Simulation summary

## Ba3Si2B6O16 (P-1), Si-on-B antisite, site multiplicity 2, Wyckoff letter i, coordinates 0.32, 0.76, 0.3
r²SCAN with HSE06 band edges results
transition level ε(+/-) measured from the VBM: 5.28 eV
transition level ε(+/-) measured down from the CBM: 2.09 eV
transition level ε(-/2-) measured from the VBM: 6.75 eV
transition level ε(-/2-) measured down from the CBM: 0.62 eV
transition level ε(2-/3-) measured from the VBM: 7.01 eV
transition level ε(2-/3-) measured down from the CBM: 0.36 eV

## InNi4Sr2Sb3 (P-4m2)
r2SCAN results
PDOS(E_F) of strontium 4d orbitals per eV per atom of Sr: 0.44
PDOS(E_F) of nickel 3d orbitals per eV per atom of Ni: 0.67
PDOS(E_F) of indium 5s orbitals per eV per atom of In: 0.061
PDOS(E_F) of indium 5p orbitals per eV per atom of In: 0.44
PDOS(E_F) of antimony 5s orbitals per eV per atom of Sb: 0.029
PDOS(E_F) of antimony 5p orbitals per eV per atom of Sb: 0.41

## BiCu2O6P (Pnma), temperature: 600 K
r2SCAN results
50% quantile of the κ_L-weighted phonon frequency distribution for a 100 nm grain size: 81 cm^-1
90% quantile of the κ_L-weighted phonon frequency distribution for a 100 nm grain size: 468 cm^-1

## PtGeSeS2 (C2/m), (100) slab, top layer S, then PtS, from the bulk band edges
r²SCAN+rVV10 results
surface ionization potential (IP): 5.84 eV

## C(100) (Fd-3m) grown on Gd2Ti2O7(100) (Fd-3m)
r²SCAN+rVV10 results
W_sep: 1.21 J m⁻²
shortest interfacial contact distance: 1.37 angstrom
dipole potential step across the interface: 0.50 eV

## AlPt6Co3Nb20 (Pm), neutral vacant Co site
r2SCAN results
change in net magnetic moment per vacancy: 1.05 μ_B

## Dion–Jacobson layered perovskite Nb2LaCsO7, hole carriers
HSE06+SOC results
maximum PF/τ at 300 K: 12 ×10¹⁰ W/(m K² s)
maximum PF/τ at 600 K: 28 ×10¹⁰ W/(m K² s)
maximum PF/τ at 900 K: 38 ×10¹⁰ W/(m K² s)

## C20H20Br4O8 (P-1)
r²SCAN+SOC results
spin splitting of the valence band: 0.00 meV
coefficient α of the SOC-induced valence-band spin splitting: 0.00 eV Å
spin splitting Δ_CB: 0.00 meV
conduction-band spin-splitting coefficient α: 0.00 eV Å